{"formula": "Sr6Ca2Co5Fe3O24", "sg": "P1", "xc": "r2SCAN+U", "calculated Eg (insulating spin channel) [eV]": 0.79}
{"formula": "LuLaC2", "sg": "R-3m", "xc": "SevenNet-l3i5 (machine-learned potential)", "ΔEf [eV per atom]": 0.10}
{"formula": "Na2YSbTe4", "sg": "P2/m", "xc": "HSE06", "volume [Å³/atom]": 31.6}
{"formula": "MgHf2N3", "sg": "Immm", "xc": "G0W0 from r2SCAN", "hot-electron lifetime at 2 eV (G0W0) [fs]": 4.9, "single-shot GW inelastic MFP of excited electrons at 2 eV [nm]": 3.6, "single-shot GW inelastic MFP of excited electrons at 5 eV [nm]": 1.0, "G0W0 quasiparticle lifetime of holes 2 eV below the Fermi level [fs]": 5.0, "G0W0 hole inelastic mean free path at 2 eV [nm]": 2.3}
{"formula": "SrPt2Al3", "sg": "C2/m", "xc": "r²SCAN", "volume [Å³/atom]": 19.1}
{"formula": "BaNiSi", "sg": "P2_13", "xc": "r²SCAN", "ΔEf [eV per atom]": -0.51}
{"formula": "HgPu(SO4)2", "sg": "C2/m", "xc": "r2SCAN+rVV10", "calculated band gap with SOC [eV]": 0.00}
{"formula": "non-crystalline Te76P13Se11", "xc": "r2SCAN+rVV10", "remark": "a learned potential made the glass", "harmonic specific heat at 500 K [J/(g K)]": 0.224, "harmonic specific heat at 600 K [J/(g K)]": 0.225}
{"formula": "delafossite YCuO2", "sg": "R-3m", "case": "F on O's site", "xc": "r2SCAN with HSE06 band edges", "remark": "further charges may be stable", "charge-state transition level (+/0) referenced to the VBM [eV]": 2.49, "charge-state transition level (+/0) under the CBM [eV]": 1.42, "charge-state transition level (0/-) referenced to the VBM [eV]": 2.73, "charge-state transition level (0/-) under the CBM [eV]": 1.19}
{"formula": "Sc2Co5NiB2", "sg": "P4/mbm", "xc": "r²SCAN", "Sc 3d electron count per atom (filled states)": 2.0, "DOS-weighted average of E − EF over occupied Sc 3d states [eV]": -2.58, "Co 3d electron count per atom (filled states)": 7.9, "DOS-weighted average of E − EF over occupied Co 3d states [eV]": -2.13, "Ni 3d electron count per atom (filled states)": 8.7, "DOS-weighted average of E − EF over occupied Ni 3d states [eV]": -2.31}
{"formula": "VTaCN", "sg": "P31m", "xc": "LDA", "remark": "doubtful: it includes the strain energy of another functional's geometry", "ΔEf [eV per atom]": -0.77}
{"formula": "Y3PtSe2", "sg": "Fddd", "xc": "r²SCAN", "(ρλ)_max (worst transport axis) [×10⁻¹⁶ Ω m²]": 47.9}
{"formula": "Cs2CuBr7", "sg": "I4/mmm", "xc": "r2SCAN+rVV10", "ratio of bulk modulus to shear modulus": 2.13, "longitudinal sound velocity [km s⁻¹]": 2.50, "shear-wave speed cs [km s⁻¹]": 1.34, "average elastic wave velocity vm [km s⁻¹]": 1.50, "θD [K]": 138, "κL,min [W/mK]": 0.28}
{"formula": "Ca5In2Si2", "sg": "Cmce", "xc": "r²SCAN", "main component Vzz of the EFG tensor at In [×10²¹ V/m²]": -17.8, "(Vxx − Vyy)/Vzz at the In site": 0.43, "unsigned quadrupole coupling constant (QCC) of In [MHz]": 332, "highest NQR transition frequency for In [MHz]": 54.4, "main component Vzz of the EFG tensor at Si [×10²¹ V/m²]": -2.36, "(Vxx − Vyy)/Vzz at the Si site": 0.55}
{"formula": "MoO2(TeO3)", "sg": "Cc", "xc": "r²SCAN", "hole eff. mass (a direction) [mₑ]": 1.1, "effective mass of holes in the b direction [mₑ]": 1.2, "hole effective mass mh* normal to the (001) plane [mₑ]": 6.3}
{"formula": "Pd7Ag4", "sg": "C2/m", "xc": "r²SCAN", "volume [Å³/atom]": 15.7}
{"formula": "Ta2Al", "sg": "I4_1/amd", "case": "Ti on the Ta site (next to 6 Al and 6 Ta), substituted fraction x = 1/16", "xc": "HSE06", "DOS near EF (about ±0.4 eV) [states/eV per atom]": 0.385}
{"formula": "scandium tellurate", "sg": "P4_2/mnm", "case": "Sb on the Te site, in the growth regime where the defect forms most readily", "xc": "r2SCAN with HSE06 band edges", "remark": "further charges may be stable", "midgap formation energy [eV]": 0.38}
{"formula": "Zr4CNS2", "sg": "P-3m1", "xc": "r²SCAN", "plasma energy [eV]": 4.17, "vF,rms [×10⁵ m/s]": 5.27, "resistivity–mean free path product (ρλ) [×10⁻¹⁶ Ω m²]": 16.1, "smallest principal plasma frequency [eV]": 2.89, "Drude plasma energy (maximum over directions) [eV]": 4.68, "best-axis ρλ [×10⁻¹⁶ Ω m²]": 13.0}
{"formula": "caesium potassium antimonide", "sg": "Fm-3m", "xc": "r2SCAN+rVV10 shifted to the HSE06 gap", "static index of refraction (electronic only)": 2.56, "high-frequency dielectric constant ε∞": 6.57, "n(589 nm)": 3.32, "lowest photon energy with direct absorption coefficient α_dir ≥ 1 μm⁻¹ [eV]": 1.81, "calculated offset of the absorption onset above the band gap [eV]": 0.03, "lowest photon energy with direct absorption coefficient α_dir ≥ 10 μm⁻¹ [eV]": 2.04, "observed": "refractive index 3.21 (at 532 nm)"}
{"formula": "Rb2CoS2", "sg": "Ibam", "xc": "r2SCAN+rVV10 and HSE06", "high-frequency dielectric constant ε∞": 3.78, "phonon contribution to the static permittivity": 3.08, "refraction index": 1.94, "birefringence δ": 0.233, "reflectance in the transparent region below the gap": 0.103, "electronic polarisability [Å³ per formula unit]": 15.8}
{"formula": "alpha-oxygen", "sg": "C2/m", "case": "+2% strain applied along the [010] axis", "xc": "HSE06+D3", "maximum site-projected spin moment [μB]": 0.831, "ΔE vs. the undeformed cell [meV/atom]": -0.137, "axial stress under uniaxial loading (tensile positive) [GPa]": 0.091}
{"formula": "Ba2MgS3", "sg": "Pnma", "case": "temp. 300 K", "xc": "r2SCAN+rVV10", "κL along a [W/mK]": 2.2, "κL along b [W/mK]": 3.3, "κL along c [W/mK]": 1.8}
{"formula": "Ca3Y2ScTe6", "sg": "C2/m", "xc": "r2SCAN+rVV10", "plasma energy [eV]": 3.53, "vF,rms [×10⁵ m/s]": 5.55, "resistivity–mean free path product (ρλ) [×10⁻¹⁶ Ω m²]": 23.0, "smallest principal plasma frequency [eV]": 2.84, "Drude plasma energy (maximum over directions) [eV]": 3.95, "best-axis ρλ [×10⁻¹⁶ Ω m²]": 18.9}
{"formula": "orthorhombic LaGaO3", "sg": "Pnma", "case": "-1.5% biaxial strain in the (001) plane", "xc": "r²SCAN", "lowest optical-branch frequency at the BZ center (negative for an imaginary mode) [cm⁻¹]": 36.77, "direction-averaged optical dielectric constant": 4.644, "direction-averaged n(0)": 2.155}
{"formula": "r-TiAl2", "xc": "r²SCAN", "crystal density [g/cm^3]": 3.59, "energy above the convex hull of competing phases [meV/atom]": -20, "cohesive energy of the solid [eV per atom]": 4.43, "Fermi-level density of states [per eV per atom]": 0.33, "observed": "density 3.512 g/cm³ (X-ray density)"}
{"formula": "MgTiRhGa", "sg": "F-43m", "case": "at 300 K", "xc": "r²SCAN", "cubic anharmonicity of the forces at classical thermal amplitudes as a percentage of the harmonic term": 13, "percent of heat-carrying phonon scattering due to four-phonon processes": 7, "percentage contribution of tunneling to thermal conductivity": 4}
{"formula": "Sr2Ca(BO3)2", "sg": "C2/m", "case": "holes", "xc": "HSE06 + spin-orbit coupling", "peak thermoelectric power factor per relaxation time at 300 K [×10¹⁰ W/(m K² s)]": 10, "peak thermoelectric power factor per relaxation time at 600 K [×10¹⁰ W/(m K² s)]": 22, "peak thermoelectric power factor per relaxation time at 900 K [×10¹⁰ W/(m K² s)]": 30}
{"formula": "LaMgGa", "sg": "P-62m", "case": "(11-21) surface, ending in 2 Ga over 2 La", "xc": "r²SCAN", "workfunction [eV]": 3.48}
{"formula": "Tb(0001)/CrSBr(001) contact", "xc": "r2SCAN+rVV10 with HSE06 band edges", "remark": "this method failed a lab check: a barrier's change between two metals on one substrate; 4f levels left out", "Ec − EF at the interface [eV]": 0.34, "EF − Ev at the interface [eV]": 1.39}
{"formula": "Sb4(P2Se6)3", "sg": "P2_1/c", "case": "121Sb Mössbauer parameters", "xc": "r2SCAN+rVV10", "mean isomer shift δ with respect to InSb [mm/s]": -6.53}
{"formula": "LaY2NO2", "sg": "P-3m1", "xc": "MACE-MPA-0 (machine-learned potential)", "lowest optical-branch frequency at the BZ center (negative for an imaginary mode) [cm⁻¹]": 95.83}